Computed values

| crystal | space group | method | result |
|---|---|---|---|
| monoclinic SnSi₁₁ | Cm | GFN1-xTB (tight binding) | unit cell volume (24 atoms) 542.9 Å³ |
| VTi5C6 | C2/m | r²SCAN | unit cell volume 238.4 Å³; number of atoms in the cell 24; volume per atom 9.932 Å³ |
| orthorhombic Ti₃SnO₈ | C222 | rigid-ion Morse (force field) | unit cell volume 284.7 Å³; number of formula units Z 2; volume per atom 11.86 Å³ |
| Sc2Te3 | Fddd | r²SCAN | unit cell volume (80 atoms) 2428 Å³ |
| orthorhombic InGaNAs | Pmc2₁ | PET-OMat-S (machine-learned potential) | unit cell volume (8 atoms) 154.2 Å³ |
| RhNiZnGa | F-43m | SCAN | unit cell volume (Z = 4) 198.9 Å³; volume per atom 12.43 Å³ |
| Mg5CdS6 | C2/m | r²SCAN | unit cell volume (24 atoms) 434.9 Å³ |
| cubic Pb₇SnSe₈ | Fm-3m | r²SCAN+rVV10+SOC | unit cell volume (64 atoms) 1821 Å³; volume per atom 28.46 Å³ |